Calculated properties

Compound; Space group; Theory; Formation energy [eV/atom]
MgRh2Ge2; I4/mmm, #139; DFT-r2SCAN; -0.51
C16H12CdN10S2; P-1, #2; r2SCAN+rVV10; 0.05